EuSn(PO4)2 [C2/m] was studied in r²SCAN, where its minimum P–O interatomic distance equals 1.51 Å, its minimum Sn–O interatomic distance equals 2.00 Å and its minimum Eu–O interatomic distance equals 2.57 Å. Y2ZrN3 [I4/mmm] was studied in r²SCAN, where its minimum Zr–N interatomic distance equals 2.28 Å and its minimum Y–N interatomic distance equals 2.36 Å. FeNi3Pt [P-1] was studied in r²SCAN, where its minimum Fe–Ni interatomic distance equals 2.44 Å, its Ni–Ni nearest-neighbor distance equals 2.49 Å and its minimum Fe–Pt interatomic distance equals 2.54 Å. Sc5ZrIr4 [P4/mmm] was studied in r²SCAN, where its minimum Sc–Ir interatomic distance equals 2.77 Å and its Zr–Zr nearest-neighbor distance equals 3.20 Å. HfVO4F [C2/m] was studied in r²SCAN, where its minimum V–O interatomic distance equals 1.66 Å, its minimum Hf–O interatomic distance equals 2.07 Å and its minimum Hf–F interatomic distance equals 2.08 Å. MnPd4Cu4 [I4/mmm] was studied in r²SCAN, where its minimum Mn–Pd interatomic distance equals 2.56 Å and its minimum Pd–Cu interatomic distance equals 2.63 Å. ordered TiIn0.8Al0.2 [P4/mmm] was studied in r²SCAN, where its minimum Ti–Al interatomic distance equals 2.81 Å, its In–In nearest-neighbor distance equals 2.94 Å and its Ti–Ti nearest-neighbor distance equals 2.94 Å. Within r²SCAN, ZrNb5C4 [C2/m] is found to have a minimum Nb–C interatomic distance of 2.19 Å and a minimum Zr–C interatomic distance of 2.28 Å.